DFT results

1. TaAg3S4 (space group I-42m): HSE06 highest Γ-point phonon frequency without LO–TO splitting (HSE06) 432 1/cm, HSE06 IIR of the most intense line 1388 km/mol per formula unit, total IR intensity per unit volume (HSE06) 12.23 km/mol per Å³, strongest IR line intensity normalized to the sum of all IR intensities, calculated with HSE06 59 %, position of the strongest IR peak (HSE06) 384 1/cm